Mg2FeTi3N6 [Imma] / r2SCAN / bulk modulus: 225 GPa